Calculated properties

Formula	Symmetry	Method	Result
Mg₈PtGe₂	#12	r2SCAN meta-GGA	C46 -4.0 GPa
NH4GdP4O12	C2/c	r2SCAN meta-GGA	C46 5.8 GPa
AgScSe₂	#160	r2SCAN meta-GGA	C11 92.7 GPa; C12 37.1 GPa; C13 46.9 GPa; C33 129 GPa; C44 9.6 GPa; C14 -4.3 GPa
CaMgCoF₆	#163	r2SCAN+U	C11 139 GPa; C12 68.3 GPa; C13 64.4 GPa; C33 91.6 GPa; C44 48.9 GPa; C15 10.7 GPa
MgTi₅Co₆	#71	r2SCAN meta-GGA	C44 93.2 GPa; C55 88.8 GPa; C66 94.4 GPa
(C6H8N2)(C6I2F4)	P-1	r2SCAN+rVV10	C24 -1.6 GPa; C25 -1.4 GPa; C26 -0.3 GPa; C34 -4.3 GPa; C35 -11.6 GPa; C36 3.1 GPa
CaNi2Zn3	P6/mmm	r2SCAN meta-GGA	C11 144 GPa; C12 68.2 GPa; C13 71.7 GPa; C33 175 GPa; C44 40.9 GPa
CsGd2Ag3Te5	Cmcm	r2SCAN+rVV10	C11 71.9 GPa; C12 33.8 GPa; C13 16.8 GPa; C22 55.5 GPa; C23 20.8 GPa; C33 71.4 GPa
Zr2CN	C2/c	r2SCAN meta-GGA	C46 -0.3 GPa
C₁₂H₁₀ClFN₂O₂	#2	r2SCAN+rVV10	C45 -0.2 GPa; C46 -0.3 GPa; C56 -1.6 GPa
CrP₂O₆	#15	r2SCAN+U	C11 40.6 GPa; C12 29.6 GPa; C13 32.6 GPa; C22 147 GPa; C23 55.9 GPa; C33 93.7 GPa
HfGeTe₄	#36	r2SCAN+rVV10	C44 19.9 GPa; C55 23.7 GPa; C66 15.3 GPa